DFT results

Cs1 H2 I4 K1 [I422, No. 97], at a pressure of 0.5 GPa by CHGNet 0.3.0 (machine-learned potential) → average volume per atom 37.8 Å³/atom
Ga2AlTe3 (gallium aluminum telluride) [C2/m, No. 12] by r2SCAN+rVV10 → formation energy per atom -0.42 eV per atom